DFT results

Task: estimate the r2SCAN result for ordered Co₂VSi₁.₅Ge₀.₅ (Amm2).
Answer: density of states N(E) averaged over approximately E_F ± 0.4 eV 0.804 states/eV per atom, spin polarization near E_F 12.69 %, largest on-site spin moment 2.107 μ_B and energy relative to the composition-weighted average of Co₂VSi₂ and Co₂VGe₂ in their I4/mmm forms -4.135 meV/atom

Task: estimate the r2SCAN result for the neutral Va_Ga defect (4-fold site) in Sr₂Au₃Ga₆ (P31m) (33-atom supercell).
Answer: density of states N(E) averaged over approximately E_F ± 0.4 eV 0.410 states/eV per atom